{"compound": "Cu₂SnCl₆", "space_group": "R3, No. 146", "system": "biaxial ε∥ = +3%, (0001) plane", "method": "PET-OMAD-S+D3(BJ) (machine-learned potential)", "remark": "without LO-TO splitting", "highest zone-center phonon frequency [cm⁻¹]": 288}
{"compound": "β-ZrSi", "space_group": "Cmcm", "method": "hybrid DFT (HSE06)", "remark": "without LO-TO splitting", "highest zone-center phonon frequency [cm⁻¹]": 403}
{"compound": "Ga₂Te₃", "space_group": "Cc, No. 9", "method": "r²SCAN+rVV10", "remark": "without LO-TO splitting", "highest zone-center phonon frequency [cm⁻¹]": 235}
{"compound": "Ni₅Al₄Si", "space_group": "P4/mmm, No. 123", "method": "DFT (r2SCAN)", "remark": "without LO-TO splitting", "highest zone-center phonon frequency [cm⁻¹]": 373}
{"compound": "Fe₅Co₄Ni", "space_group": "P4/m, No. 83", "method": "MACE-MPA-0 (machine-learned potential)", "remark": "without LO-TO splitting", "highest zone-center phonon frequency [cm⁻¹]": 254}
{"compound": "CsKRb2Mg4Bi4", "space_group": "I4mm", "method": "DFT (r2SCAN)", "remark": "without LO-TO splitting", "highest zone-center phonon frequency [cm⁻¹]": 246}
{"compound": "ZnSnBi2", "space_group": "I-42d", "system": "+0.75% uniaxial strain along [001]", "method": "PET-OMat-S (machine-learned potential)", "remark": "without LO-TO splitting", "highest zone-center phonon frequency [cm⁻¹]": 160}
{"compound": "YNiAs", "space_group": "P6₃mc, No. 186", "system": "in the YPdAs lattice", "method": "hybrid DFT (HSE06)", "remark": "doubtful; without LO-TO splitting", "highest zone-center phonon frequency [cm⁻¹]": 203}
{"compound": "VCrFe₄", "space_group": "F4̄3m, No. 216", "method": "PET-OMat-S (machine-learned potential)", "remark": "without LO-TO splitting", "highest zone-center phonon frequency [cm⁻¹]": 397}
{"compound": "Zr₄CN₃", "space_group": "I4/mmm, No. 139", "method": "PET-OMat-S (machine-learned potential)", "remark": "without LO-TO splitting", "highest zone-center phonon frequency [cm⁻¹]": 549}
{"compound": "Ba2OBr2", "space_group": "Ibam", "method": "r²SCAN+rVV10", "remark": "without LO-TO splitting", "highest zone-center phonon frequency [cm⁻¹]": 413}
{"compound": "K₆CdF₈", "space_group": "Fm3̄m, No. 225", "method": "DFT (r2SCAN)", "remark": "without LO-TO splitting", "highest zone-center phonon frequency [cm⁻¹]": 359}
{"compound": "Na₃PO₄", "space_group": "I4̄2m, No. 121", "method": "hybrid DFT (HSE06)", "remark": "without LO-TO splitting", "highest zone-center phonon frequency [cm⁻¹]": 1020}
{"compound": "Sr₁₂Bi₄PN₃", "space_group": "Im3̄m, No. 229", "method": "r²SCAN+rVV10", "remark": "has imaginary modes; without LO-TO splitting", "highest zone-center phonon frequency [cm⁻¹]": 413}
{"compound": "Li₂Be₂PSb", "space_group": "P4mm, No. 99", "method": "PET-OMAD-S (machine-learned potential)", "remark": "without LO-TO splitting", "highest zone-center phonon frequency [cm⁻¹]": 534}
{"compound": "NaSrBO₃", "space_group": "P2₁/c, No. 14", "method": "DFT (r2SCAN)", "remark": "without LO-TO splitting", "highest zone-center phonon frequency [cm⁻¹]": 1338}
{"compound": "LaAgSi", "space_group": "I4₁md, No. 109", "system": "biaxial ε∥ = +2.4%, (001) plane", "method": "hybrid DFT (HSE06)", "remark": "without LO-TO splitting", "highest zone-center phonon frequency [cm⁻¹]": 289}
{"compound": "Al₃O₃N", "space_group": "R3̄m, No. 166", "method": "DFT (r2SCAN)", "remark": "without LO-TO splitting", "highest zone-center phonon frequency [cm⁻¹]": 882}
{"compound": "PtCu₂Al₃", "space_group": "P4/mmm, No. 123", "method": "SevenNet-0 (machine-learned potential)", "remark": "without LO-TO splitting", "highest zone-center phonon frequency [cm⁻¹]": 372}
{"compound": "GaGe2SbSe5", "space_group": "P3m1", "method": "r²SCAN+rVV10", "remark": "without LO-TO splitting", "highest zone-center phonon frequency [cm⁻¹]": 248}
{"compound": "TaNb₃C₂N₂", "space_group": "P3m1, No. 156", "method": "DFT-PBEsol", "remark": "without LO-TO splitting", "highest zone-center phonon frequency [cm⁻¹]": 692}
{"compound": "ScMoN₃", "space_group": "Ama2, No. 40", "method": "DFT (r2SCAN)", "remark": "without LO-TO splitting", "highest zone-center phonon frequency [cm⁻¹]": 921}
{"compound": "In₅NP₃As", "space_group": "Imm2, No. 44", "system": "-3% strain along the [100] axis, no transverse cell relaxation", "method": "SevenNet-l3i5 (machine-learned potential)", "remark": "without LO-TO splitting", "highest zone-center phonon frequency [cm⁻¹]": 400}
{"compound": "La2AlCd", "space_group": "P4/mmm", "method": "PET-OMat-S (machine-learned potential)", "remark": "without LO-TO splitting", "highest zone-center phonon frequency [cm⁻¹]": 197}
{"compound": "ZnAl₂TeSe₃", "space_group": "P1, No. 1", "method": "r²SCAN+rVV10", "remark": "without LO-TO splitting", "highest zone-center phonon frequency [cm⁻¹]": 371}
{"compound": "Fe₃(O₂)₄(PO₄)₂", "space_group": "P1̄, No. 2", "method": "r²SCAN+U+rVV10", "remark": "has imaginary modes; without LO-TO splitting", "highest zone-center phonon frequency [cm⁻¹]": 1605}
{"compound": "LaRu₂Zn₂C", "space_group": "P4/mmm, No. 123", "method": "DFT-PBEsol", "remark": "without LO-TO splitting", "highest zone-center phonon frequency [cm⁻¹]": 494}
{"compound": "TlSbF4", "space_group": "C2", "system": "+1% biaxial strain in the (001) plane", "method": "DFT-PBEsol", "remark": "doubtful: it relaxed to a cell whose proportions differ from the given one's by over 8%; without LO-TO splitting", "highest zone-center phonon frequency [cm⁻¹]": 478}
{"compound": "CaZr₂SeO₈", "space_group": "Cmmm, No. 65", "method": "MACE-MPA-0 (machine-learned potential)", "remark": "without LO-TO splitting", "highest zone-center phonon frequency [cm⁻¹]": 706}
{"compound": "SrHgSi", "space_group": "P6₃/mmc, No. 194", "method": "hybrid DFT (HSE06)", "remark": "without LO-TO splitting", "highest zone-center phonon frequency [cm⁻¹]": 261}